DFT results

With r2SCAN+rVV10, we obtain for Cs2PoI4 (I4/mmm) a NN Po–I separation of 3.05 Å and a NN Cs–I separation of 3.89 Å. Calculations on AgP15 (P-1) with r2SCAN+rVV10 yield an rms atomic displacement of silver per Cartesian direction at 0 K of 0.051 Å and an rms atomic displacement of phosphorus per Cartesian direction at 0 K of 0.053 Å.